| compound | symmetry | system | method | remark | result |
|---|---|---|---|---|---|
| LaAsP$_4$ | P2$_1$/m, #11 | n-type conduction | r2SCAN+SOC | The undoped crystal's own electrons and holes change the coefficient by 10 μV/K or more up to 10¹⁹ per cm³ at 600 K and up to 10²⁰ at 900 K, and the second set's often at heavier doping and lower temperature too. Those values hang on the gap, and on giving electrons and holes the same relaxation time. r2SCAN usually makes a gap too narrow. HSE06 gives these bands a gap of 0.63 eV | 600 K Seebeck coefficient when doped to 1e+18 carriers per cubic centimeter -126 μV K⁻¹; 600 K Seebeck coefficient when doped to 1e+19 carriers per cubic centimeter -230 μV K⁻¹; 600 K Seebeck coefficient when doped to 1e+20 carriers per cubic centimeter -133 μV K⁻¹ |
| NH$_4$Li$_2$Be$_2$F$_7$ | Pnma, #62 | - | r²SCAN | - | electron DOS mass m$_{de}$ 0.65 m₀; N$_c$ at 300 K 1.3e+19 cm⁻³; energy separation to the next conduction band 0.77 eV; effective mass of a hole (m*$_h$) 32 m₀; hole density-of-states effective mass 30 m₀; VB effective density of states at 300 K 4.2e+21 cm⁻³ |
| Ni$_2$RhZn$_2$ | C2/m, #12 | - | r²SCAN | - | average Bader volume of Ni 11.5 Å³; average Bader volume of Rh 15.8 Å³; average Bader volume of Zn 11.0 Å³ |
| Td-MoTe$_2$/1L-WSSe (S side down) | - | - | r2SCAN+rVV10 with HSE06 band edges | this method failed a lab check: a barrier's change between two contacts, against spectra | electron injection barrier 0.717 eV; hole injection barrier 1.21 eV |
| Ti(0001)/Sc$_2$O$_2$S(0001) junction | - | - | r2SCAN+rVV10 | - | minimum distance across the interface d$_{min}$ 1.94 Å; interface dipole potential step ΔV 1.27 eV |
| Sc$_3$Ga$_5$ | Cmcm, #63 | - | r²SCAN | - | scandium 3d density of states at the Fermi energy per eV per scandium atom 0.71; gallium 4s density of states at the Fermi energy per eV per gallium atom 0.029; gallium 4p density of states at the Fermi energy per eV per gallium atom 0.23 |
| InAsS$_3$ | Cmc2$_1$, #36 | As interstitial | r2SCAN+rVV10 with HSE06 band edges | further charges may be stable | zero-phonon line for hole capture in charge state -1 0.91 eV; relaxation energy for hole capture in charge state -1 0.61 eV |
| CaMgPdGa$_2$ | Imm2, #44 | - | r²SCAN | - | ρ × λ (worst axis) 11.6 ×10⁻¹⁶ Ω m² |
| Ag$_{15}$AuIn$_4$ | P4/mmm, #123 | - | r²SCAN | - | formation energy from the elements -0.04 eV/atom |
| La$_4$CuAl$_3$ | P4/mmm, #123 | - | r²SCAN | - | unscreened Drude plasma frequency ħω_p 3.43 eV; lowest bare plasma energy over all polarisations 3.33 eV; lowest plasmon frequency 11.89 eV; localised surface plasmon Q factor (−ε$_1$/ε$_2$) for 633 nm light 0.15; total solar absorptance of an opaque surface 39 %; fraction of daylight transmitted by a 10-nm-thick film 18 % |
| o'-P$_2$O$_5$ | - | O vacancy, Wyckoff 8d, x = 0.13, y = 0.0, z = 0.29 | r2SCAN+rVV10 with HSE06 band edges | - | (0/2+) defect level above the top of the valence band 2.77 eV; (0/2+) defect level below the bottom of the conduction band 4.67 eV; (−/0) defect level above the top of the valence band 5.12 eV; (−/0) defect level below the bottom of the conduction band 2.31 eV; (2−/−) defect level above the top of the valence band 5.14 eV; (2−/−) defect level below the bottom of the conduction band 2.30 eV |
| SrBiPuO$_6$ | P$\bar{3}$1c, #163 | - | r²SCAN | - | E_above_hull 88 meV per atom; cohesive energy of the solid 5.00 eV/atom; mass density 7.11 g/cc; formation energy per atom including spin-orbit coupling -2.304 eV/atom |
| C$_{10}$H$_{12}$I$_8$N$_2$Te | C2/c, #15 | - | r2SCAN+rVV10 | - | 2p orbital population per C atom (occupied states) 2.6; barycentre of the filled part of the C 2p band referenced to the valence band edge E$_v$ -5.55 eV; 1s orbital population per H atom (occupied states) 0.6; barycentre of the filled part of the H 1s band referenced to the valence band edge E$_v$ -6.61 eV; 2p orbital population per N atom (occupied states) 2.8; barycentre of the filled part of the N 2p band referenced to the valence band edge E$_v$ -7.00 eV |
| Li$_3$SmTb$_2$Te$_6$ | C2/m, #12 | - | r2SCAN+rVV10 | 4f levels left out | E_above_hull 0.0 meV per atom; mass density 6.03 g/cc; formation energy per atom including spin-orbit coupling -1.516 eV/atom |
| Ba$_2$SiO$_4$ | Pnma, #62 | - | r²SCAN | - | position of the strongest infrared absorption band 836 cm^-1; absolute infrared intensity of the most intense band 759 km/mol; sum of IR intensities 4300 km/mol; ω$_{LO}$,max 957 cm^-1 |
| PdAuIn2 | P-3m1 | +3% biaxial strain in the (0001) plane | HSE06 | - | lowest zone-centre optic mode frequency (negative when imaginary) 72.98 cm^-1 |